DFT (r2SCAN) gives Ba5PtN (space group No. 15) a total spin magnetic moment with spin-orbit coupling of 0.40 μB per formula unit.
r²SCAN+rVV10 predicts that AlBSiOx glass (Al:B:Si = 54:26:20) (remark: a learned potential made the glass; this method failed its lab check; its conductivities tend to be low) has an Allen-Feldman thermal conductivity at room temperature of 0.977 W/(m·K) and a thermal diffusivity κ/(ρc) at room temperature of 0.474 mm²/s.
DFT-PBEsol gives MgHg3Se2Te2 (space group No. 35) (at the lattice parameters of MgCd3Se2Te2) a power reflection coefficient at 589 nm of 34.84 %, an optical constant n at 589 nm of 3.296, an optical constant n at 193 nm of 1.682 and an Im(ñ) at 193 nm of 2.181.
PET-OMAD-S+D3(BJ) (machine-learned potential) predicts that C4H8N2OS (space group No. 14) (external pressure of 2 GPa) has a lowest zone-centre optic mode frequency (negative when imaginary) of 59.69 cm^-1.